At the r²SCAN level, AmBS₃ [Pna2₁] shows a theoretical electronic band gap of 0.00 eV.
According to r²SCAN, CaCo₂Ga₃ intermetallic [P6/mmm] has a magnetization M of 0.00 μB/atom.
According to r2SCAN+DMFT at 600 K with a fixed double counting, paramagnetic, Nb₂Mn₃Sn intermetallic [P6₃/mmc] (double counting: fixed, bands: r2scan, kelvin: 600) has a paramagnetic DMFT band gap of 0.0 eV, a maximum persistent local magnetic moment along one axis in the paramagnetic state (DMFT) of 0.86 μB and a max. local √⟨m_z²⟩ (DMFT) of 2.12 μB.
At the r2SCAN+U level, a random alloy of Ca0.125Y0.875VO3 [Pnma] shows a mean nearest-neighbor Ca–O bond distance of 2.49 angstrom and a mean nearest-neighbor Y–O bond distance of 2.42 angstrom.
According to r2SCAN with HSE06 band edges, ReO3 on Si(111) (remark: this method failed its lab check) has an electron barrier height of 0.50 eV and a hole barrier height of 0.62 eV.
According to PET-MAD-S 1.6 (machine-learned potential), MgSc₂Zr intermetallic [P4mm] has a lowest zone-center optical phonon frequency (negative if imaginary) of 114.6 1/cm.
According to HSE, v(C) in C₁₀H₁₄Cl₂N₄O₇P₂ [C2/c] (remark: further charges may be stable) has a transition level ε(2+/1+) measured from the VBM of 1.08 eV, a transition level ε(2+/1+) measured down from the CBM of 2.53 eV, a transition level ε(1+/0) measured from the VBM of 1.17 eV, a transition level ε(1+/0) measured down from the CBM of 2.44 eV, a transition level ε(0/1-) measured from the VBM of 2.63 eV and a transition level ε(0/1-) measured down from the CBM of 0.98 eV.
At the r²SCAN level, the calcium palladium phosphide CaPd₃P [P4/nmm] shows an elastic stiffness C11 of 170 GPa, an elastic stiffness C12 of 62.5 GPa, an elastic stiffness C13 of 105 GPa, an elastic stiffness C33 of 191 GPa, an elastic stiffness C44 of 37.9 GPa and an elastic stiffness C66 of 51.0 GPa.
According to r2SCAN+SOC, Rb₈H₃Cl₄F [R3̄m] has a spin splitting of the valence band of 0.00 meV, a spin-splitting coefficient αVB of 0.00 eV Å, an energy separation of the spin-split conduction bands of 0.00 meV and a linear spin-splitting coefficient of the conduction band of 0.00 eV Å.
According to r2SCAN+rVV10 with HSE06 band edges, a cubic RbBr (100)/orthorhombic Ba₂ZnAs₂ (010) heterostructure has an Ev(RbBr) - Ev(Ba₂ZnAs₂) of -3.89 eV and an Ec(RbBr) - Ec(Ba₂ZnAs₂) of 0.351 eV.
According to DFT-LDA, CsTlTeSe4 [Cm] has a theoretical electronic band gap of 0.71 eV.
According to GGA-PBEsol, the (112̄0) surface of Sr₂CaAg₃ intermetallic [P3̄m1] (8.0 Å film) has a workfunction of 2.74 eV.
At the r²SCAN level, CoNiPd intermetallic [I4mm] shows a Co local moment of 2.11 μB, a Ni local moment of 0.84 μB and a Pd local moment of 0.29 μB.
At the SOGGA level, Nb₃V₂W₃ intermetallic [Immm] shows a mean atomic volume of 15.6 A^3/atom.
At the r2SCAN+rVV10 level, the gallium telluride Ga₂Te₅ [Cmc2₁] (at 600 K) shows a lattice thermal conductivity κL of an individual 100 nm crystallite along the a axis of 2.3 W/(m·K), a single-grain lattice thermal conductivity κl (b axis, 100 nm grain) of 0.54 W/(m·K) and a c-axis κph within one 100 nm crystallite of 0.27 W/(m·K).
According to HSE, Mn5S4Se [Cm] (on the lattice of Cd5S4Se) has a magnetization M of 2.50 μB/atom.
According to GGA-PBEsol, Mg2CdHgSe4 [Pm] has a lowest zone-center optical phonon frequency (negative if imaginary) of 20.86 1/cm.
According to r2SCAN+rVV10, Pm-3m LaMg(110) on F-43m ZnS(110) (remark: this method failed a lab check: work of separation) has a W_sep of 1.86 J/m².
According to r2SCAN+rVV10, the (010) surface of C₄H₁₄CdCl₄N₂ [P2₁/c] (Cl termination above H) has a mean in-plane tensile surface stress of 0.0 N/m.
According to r²SCAN, the (001) surface of SrPdIn2 [Cmcm] (ending in half a plane of In over In and, on the other side, ending in half a plane of In over SrPd) has a surface energy averaged over both terminations of 0.98 J/m² and a mean tensile surface stress τ (in-plane average) of 0.6 N/m.
According to r2SCAN+U, Ni₂AgIO₆ [R3] has an electron mass m* in the basal (ab) plane of 0.40 m0 and a c-axis electron effective mass of 0.37 m0.
According to r2SCAN+SOC, mobile holes (h⁺) in FeOCl-type ZrNI has a max. power factor/τ (T = 300 K) of 20 ×10¹⁰ W/(m K² s), a max. power factor/τ (T = 600 K) of 53 ×10¹⁰ W/(m K² s) and a max. power factor/τ (T = 900 K) of 83 ×10¹⁰ W/(m K² s).
At the r2SCAN with HSE06 band edges level, v(C) in novgorodovaite (Ca₂(C₂O₄)Cl₂·2H₂O) (in equilibrium with the phases into which the crystal would decompose) (remark: further charges may be stable) shows a formation energy in the +1 charge state with the Fermi level at the valence band maximum of 1.99 eV and a formation energy in the 0 charge state with the Fermi level at the valence band maximum of 3.42 eV.
At the r2SCAN+rVV10 level, SnGaON [Pca2₁] shows an rms displacement of Ga along the a axis at 298 K of 0.069 angstrom, a b-axis RMS displacement of Ga at 298 K of 0.083 angstrom, an rms displacement of Ga along c at 298 K of 0.068 angstrom, an rms displacement of Sn along the a axis at 298 K of 0.087 angstrom, a b-axis RMS displacement of Sn at 298 K of 0.082 angstrom and an rms displacement of Sn along c at 298 K of 0.086 angstrom.